Computed values

| formula | symmetry | system | method | remark | result |
|---|---|---|---|---|---|
| SrFe<sub>2</sub>(SeO<sub>3</sub>)<sub>4</sub> | P2/m, #10 | - | r2SCAN+U and HSE06 | - | largest ω<sub>LO</sub> among the polar modes 886 cm-1 |
| ordered YSe<sub>0.75</sub>S<sub>0.25</sub> | Cmmm, #65 | - | isotropic Eliashberg theory in r2SCAN | - | isotropic Eliashberg T<sub>c</sub> 1.0 K |
| IrPtGa<sub>4</sub> | I4<sub>1</sub>/amd, #141 | - | r2SCAN | - | volume-normalized absorption cross section of a small nanosphere in water (400–700 nm) 27 μm²/μm³; volume-normalized absorption cross section of a small nanosphere in water (700–1350 nm) 2.2 μm²/μm³ |
| Cr3Pb3STe5 | Cm | - | r2SCAN | - | average nearest-neighbor distance at the 6-coordinate Cr site 2.943 Å |
| Ti<sub>2</sub>PSe<sub>2</sub> | - | 2D slab, parallel-stacked bilayer, Se on top of Ti | TM | - | work function φ 5.33 eV |
| NaNdS<sub>2</sub> | R-3m, #166 | electron transport | HSE06 | - | maximum S²σ/τ at room temperature 12 ×10¹⁰ W/(m K² s); maximum S²σ/τ at 600 K 32 ×10¹⁰ W/(m K² s); maximum S²σ/τ at 900 K 58 ×10¹⁰ W/(m K² s) |
| titanite-type CaGe<sub>2</sub>O<sub>5</sub> | C2/c, #15 | Ca self-interstitial | HSE06 | further charges may be stable | (0/2+) CTL above the VBM 3.84 eV; (0/2+) CTL below the CBM 0.79 eV |
| PtVSe4 | Cm, monoclinic | - | r2SCAN+rVV10 | - | energy of exfoliation 22.5 meV/Å^2; layer exfoliation energy (ΔE<sub>exf</sub>) 80 meV/atom; vacuum level difference between the two sides of the monolayer 0.10 eV |